According to rVV10, W2Nb2SeS3Te4 in P3m1 has a cell volume of 283.4 Å³ and a number of atoms in the cell of 12.
According to PBEsol, cassiterite (SnO2) has a cell volume (6 atoms) of 73.13 Å³ and a volume per atom of 12.19 Å³.
According to PBE, MgAg5Ga3 in R-3c has a cell volume (hexagonal axes, 54 atoms) of 965.5 Å³.
At the LDA level, Ti4CSb2P in P-3m1 shows a cell volume of 125.6 Å³, a number of formula units Z of 1 and a volume per atom of 15.70 Å³.
At the LDA level, MgLa2Cu3Al4 in No. 115 shows a cell volume (10 atoms) of 189.0 Å³.
At the PBEsol level, Pb4SnSTe4 in No. 166 shows a cell volume (hexagonal axes) of 937.7 Å³, a number of atoms in the cell of 30 and a volume per atom of 31.26 Å³.
According to rev-vdW-DF2, SnSTe in C2/m has a cell volume of 354.8 Å³ and a number of atoms in the cell of 12.
At the MACE-MPA-0 (machine-learned potential) level, Mo3Co2Cu3 in No. 189 shows a cell volume of 105.8 Å³, a number of atoms in the cell of 8 and a volume per atom of 13.23 Å³.
At the PET-MAD-S 1.6 (machine-learned potential) level, Na2HPS4 in No. 1 shows a cell volume (8 atoms) of 184.1 Å³.
At the r2SCAN level, In2ThN2 in No. 8 shows a cell volume (Z = 2) of 206.9 Å³.
According to PBEsol, Ti4Cu5Ag in No. 65 has a cell volume (Z = 2) of 279.5 Å³.
According to r2SCAN, In3AlP2Sb2 in No. 115 has a cell volume of 227.9 Å³ and a number of formula units Z of 1.
At the r2SCAN level, Zr2N in No. 166 shows a cell volume (hexagonal axes, 9 atoms) of 147.4 Å³.
According to GFN1-xTB (tight binding), MoSSe in P-6m2 (remark: doubtful: it relaxed to a cell whose proportions differ from the given one's by over 8%) has a cell volume of 113.9 Å³ and a number of atoms in the cell of 6.
At the PET-OMat-S (machine-learned potential) level, GdCuZn in No. 44 shows a cell volume (12 atoms) of 232.9 Å³.
According to r2SCAN, Fe3Se4S2 in No. 6 has a cell volume (Z = 2) of 278.8 Å³ and a volume per atom of 15.49 Å³.
According to PBEsol, InBiTe2 in No. 166 has a cell volume (hexagonal axes) of 385.9 Å³ and a number of atoms in the cell of 12.
According to r2SCANh, Sr3Cu2Sc2O5S2 in I4/mmm has a cell volume of 428.1 Å³ and a number of formula units Z of 2.
At the r2SCAN level, ZrMoC2 in P63/mmc shows a cell volume of 91.38 Å³ and a number of formula units Z of 2.
At the PBEsol level, perovskite KMgF3 in Pm-3m shows a cell volume of 63.41 Å³ and a number of atoms in the cell of 5.
According to r2SCAN, Pd2CuAg5 in No. 55 has a cell volume of 254.9 Å³, a number of formula units Z of 2 and a volume per atom of 15.93 Å³.
According to r2SCAN, HfNb4Mo in No. 38 has a cell volume (12 atoms) of 218.4 Å³.
At the LDA level, TaNbMo2 in No. 123 shows a cell volume of 63.65 Å³ and a number of formula units Z of 1.
According to r2SCAN+rVV10, Rb2MgCl2F2 in No. 139 has a cell volume of 292.2 Å³ and a number of formula units Z of 2.